Simulation summary

Compound	Space group	Case	Method	Electronic heat capacity coefficient γ [mJ/(mol K²)]
Mn2AlB2 MAB phase	Cmmm, #65	-2% uniaxial strain along [100]	PBEsol+DMFT	21.620